| Formula | Symmetry | System | Method | Result |
|---|---|---|---|---|
| parawollastonite (CaSiO3) | P2_1/c, #14 | phosphorus dopant on a silicon site (P_{Si}), 4e site (0.23, 0.16, 0.91) | r²SCAN with HSE06 band edges | (+1/−1) defect level above the top of the valence band 5.16 eV; (+1/−1) defect level below the bottom of the conduction band 1.55 eV |
| MnSrO2I | Cmcm, #63 | at 300 kelvin | r²SCAN+U | a-axis phonon thermal conductivity κ_ph 3.1 W/m·K; phonon thermal conductivity along b 1.2 W/m·K; c-axis phonon thermal conductivity k_ph 7.8 W/m·K |